Q: What does HSE06 with spin-orbit coupling give for BiSbAsTe3SI (space group R3m)?
A: The CBM spin splitting (HSE06) is 296 meV, the linear-in-k spin-splitting parameter of the conduction band edge from HSE06 is 4.17 eV Å, the Rashba-like share of the spin pattern at the bottom of the conduction band (HSE06 hybrid functional) is 100 %, the fraction of the CBM spin texture along a single axis (HSE06) is 50 %, the overall uniaxial spin fraction at the conduction band minimum in HSE06 is 50 % and the HSE06 VBM valley splitting is 0.000 meV.